{"compound": "C11H13ClN2O", "space_group": "P-1, no. 2", "method": "HSE06+D3", "unit cell volume (Z = 2) [Å³]": 537.1}
{"compound": "Sr3Fe2O5Br2", "space_group": "I4/mmm", "method": "r2SCAN+U", "unit cell volume (24 atoms) [Å³]": 410.4}
{"compound": "NaLuO2", "space_group": "R-3m, no. 166", "method": "r2SCAN meta-GGA", "unit cell volume (hexagonal axes, 12 atoms) [Å³]": 156.6}
{"compound": "MgGeN2", "space_group": "I-42d, no. 122", "method": "DFT (PBEsol)", "unit cell volume [Å³]": 188.4, "number of atoms in the cell": 16, "volume per atom [Å³]": 11.77}
{"compound": "DyCuOTe", "space_group": "P4/nmm, no. 129", "method": "SevenNet-l3i5 (machine-learned potential)", "unit cell volume (Z = 2) [Å³]": 149.4, "volume per atom [Å³]": 18.67}
{"compound": "Ag3As", "space_group": "Pmmn", "method": "HSE12", "unit cell volume [Å³]": 143.8, "number of atoms in the cell": 8}
{"compound": "GaAl2BSb4", "space_group": "R3m, no. 160", "method": "PBEsol+D3(BJ)", "unit cell volume (hexagonal axes, 24 atoms) [Å³]": 610.9}
{"compound": "Na2Sm3Hg2Tl2", "space_group": "I4/mmm, no. 139", "method": "r2SCAN meta-GGA", "unit cell volume (Z = 2) [Å³]": 501.5}
{"compound": "CuGaC4P2N2", "space_group": "Cmm2", "method": "DFT (PBEsol)", "unit cell volume (Z = 2) [Å³]": 475.0}
{"compound": "Ta6GaGe", "space_group": "Pm-3", "method": "MACE-MPA-0 (machine-learned potential)", "unit cell volume [Å³]": 133.3, "number of formula units Z": 1, "volume per atom [Å³]": 16.66}
{"compound": "NbMo3Co3", "space_group": "P-6m2, no. 187", "method": "DFT (PBEsol)", "unit cell volume (7 atoms) [Å³]": 92.61}
{"compound": "BaBiAsO6", "space_group": "P312", "method": "SevenNet-0 (machine-learned potential)", "unit cell volume (9 atoms) [Å³]": 145.2, "volume per atom [Å³]": 16.13}
{"compound": "K2CoO3", "space_group": "Cmcm, no. 63", "method": "r2SCAN+U", "unit cell volume [Å³]": 431.0, "number of formula units Z": 4, "volume per atom [Å³]": 17.96}
{"compound": "Sr2Ni3Pd3Sn", "space_group": "P1, no. 1", "method": "DFT (PBEsol)", "unit cell volume (9 atoms) [Å³]": 161.9}
{"compound": "Hf2MnAl3", "space_group": "R-3m, no. 166", "method": "r2SCAN meta-GGA", "unit cell volume (hexagonal axes) [Å³]": 304.7, "number of formula units Z": 3}
{"compound": "CaAl2Ge2", "space_group": "P-3m1, no. 164", "method": "DFT (PBE)", "unit cell volume [Å³]": 109.6, "number of formula units Z": 1}
{"compound": "CdSiP2", "space_group": "P3m1, no. 156", "method": "rVV10", "unit cell volume (Z = 1) [Å³]": 90.00}
{"compound": "Hf2Al3C4", "space_group": "P6_3/mmc, no. 194", "method": "r2SCAN meta-GGA", "unit cell volume (Z = 2) [Å³]": 210.2}
{"compound": "BiGaWO6", "space_group": "P312, no. 149", "method": "optB86b-vdW", "unit cell volume [Å³]": 115.4, "number of atoms in the cell": 9}
{"compound": "SrRh2B2", "space_group": "Fddd, no. 70", "method": "r2SCAN meta-GGA", "unit cell volume (40 atoms) [Å³]": 603.2, "volume per atom [Å³]": 15.08}
{"compound": "Sr3La3MgTe8", "space_group": "R-3m, no. 166", "method": "r2SCAN+rVV10", "unit cell volume (hexagonal axes) [Å³]": 1653, "number of atoms in the cell": 45, "volume per atom [Å³]": 36.74}
{"compound": "Ca2Mn2AsF5", "space_group": "I4mm, no. 107", "method": "r2SCAN+U", "unit cell volume (20 atoms) [Å³]": 314.0}
{"compound": "Sc2Ti3Sb2S12", "space_group": "C2/m, no. 12", "method": "HSE06+D3", "unit cell volume (Z = 4) [Å³]": 1634}
{"compound": "Sc4Bi2AsTe", "space_group": "Cmmm, no. 65", "method": "r2SCAN meta-GGA", "unit cell volume (Z = 2) [Å³]": 401.2}
{"compound": "Na2LiScBi2", "space_group": "P-4m2, no. 115", "method": "r2SCAN+rVV10", "unit cell volume [Å³]": 175.3, "number of formula units Z": 1, "volume per atom [Å³]": 29.21}
{"compound": "ordered GaSb0.125As0.875", "space_group": "F-43m, no. 216", "method": "r2SCAN+rVV10", "unit cell volume (64 atoms) [Å³]": 1487, "volume per atom [Å³]": 23.23}
{"compound": "TaVNi6", "space_group": "Cmmm", "method": "HSE06 hybrid DFT", "unit cell volume (Z = 2) [Å³]": 182.1, "volume per atom [Å³]": 11.38}
{"compound": "CaZn2P2", "space_group": "P-3m1", "method": "r2SCAN+rVV10", "unit cell volume [Å³]": 93.95, "number of atoms in the cell": 5}
{"compound": "SrAl2TiO6", "space_group": "R32", "method": "DFT (PBEsol)", "unit cell volume (hexagonal axes) [Å³]": 303.1, "number of formula units Z": 3}
{"compound": "Nb6AsS7", "space_group": "P-6, no. 174", "method": "r2SCAN meta-GGA", "unit cell volume (Z = 1) [Å³]": 278.2, "volume per atom [Å³]": 19.87}
{"compound": "LiGeI3", "space_group": "P3m1, no. 156", "method": "r2SCAN+D4", "unit cell volume [Å³]": 171.8, "number of atoms in the cell": 5}
{"compound": "MgTiCl6", "space_group": "P-3", "method": "PET-OMAD-S (machine-learned potential)", "unit cell volume (Z = 3) [Å³]": 582.1}